Simulation summary

[DFT-r2SCAN] Nb2HfH4 (I41/a, tetragonal): E_form = -0.33 eV per atom
[DFT-r2SCAN] Mo6BC2 (P-31m, trigonal): E_form = -0.11 eV per atom
[DFT-PBE] Ca2LaAl4B12 (P4/mmm): mass density = 3.09 g/cm³, atomization energy per atom = 5.46 eV per atom, DOS(EF) = 0.18 per eV per atom
[r²SCAN+rVV10] BaAgBi (P63/mmc): magnetic moment per atom = 0.00 Bohr magnetons per atom
[DFT-r2SCAN] Ni4BaS4 (Cmmm, orthorhombic) (remark: the magnetic order is undecided): maximum local magnetic moment = 1.04 Bohr magnetons, magnetization = 0.35 T, absolute value of the spin polarization at EF = 30 %, E(lowest non-FM order) − E(FM) = 3.6 meV per magnetic atom
[DFT-r2SCAN] YbCoGa5 (P4/mmm): compression modulus = 93 GPa
[DFT-PBE] Tl10SeI8 (P1, triclinic): E_form = -0.60 eV per atom
[DFT-r2SCAN] scandium sesquiselenide (Sc2Se3) (C2/m, monoclinic): conduction-band effective mass = 0.40 m₀
[DFT-r2SCAN] V2RhAlO8 (Cm, monoclinic): energy relative to competing phases = 42 meV/atom
[r²SCAN+rVV10] SnAuRbPo3 (P4cc, tetragonal): average volume per atom = 37.5 A^3/atom
[r²SCAN, harmonic] Al2Cu3La (Cmmm, orthorhombic): lowest zone-center optical phonon frequency from r2SCAN (imaginary modes shown as negative) = 111 cm⁻¹, r2SCAN frequency of the highest-lying Γ phonon before the LO-TO correction = 375 cm⁻¹, lowest phonon frequency at cell-doubling wave vectors from r2SCAN (negative values denote imaginary modes) = 68 cm⁻¹, r2SCAN imaginary soft-mode frequency (most negative value, 0 if none) = 0 cm⁻¹, ω_max (r2SCAN) = 387 cm⁻¹, average phonon frequency (r2SCAN) = 171 cm⁻¹
[r²SCAN, static, by perturbation theory] SnBeF4 (C2, monoclinic): static powder SHG coefficient = 0.61 pm/V, directional maximum of static d_SHG for like polarizations = 1.02 pm/V